{"formula": "Ba2Hf3O8", "sg": "C2/m", "case": "interstitial P", "xc": "r2SCAN meta-GGA", "E_bind (single P interstitial) [eV]": -2.99, "volume change on inserting one P atom [Å3]": 15.9, "M_tot(host cell + one P atom) − M_tot(host cell) [μB]": 1}